Simulation summary

HSE06 with spin–orbit coupling run on CuAl3P2Se2 (P-4m2, #115) finished: undoped Seebeck coefficient (900 K) = -505 μV/K
DFT-r2SCAN run on La3Zn2 (Immm, #71) finished: density of states within about 0.2 eV of the Fermi level = 1.194 states/eV per atom, Drude plasma energy (mean over directions) = 3.070 eV, resistivity times mean free path, ρλ (mean over directions) = 16.25 10⁻¹⁶ Ω m²
DFT-r2SCAN run on Mn3Co4Ga (I4/mmm, #139) finished: reflectance (450 nm) = 54 %, reflectance (550 nm) = 52 %, reflectance (633 nm) = 47 %, reflectance (650 nm) = 45 %
DFT-r2SCAN run on Hf3Zr3Cu2Au (I4mm, #107), (110) surface finished: surface energy = 1.9 J/m2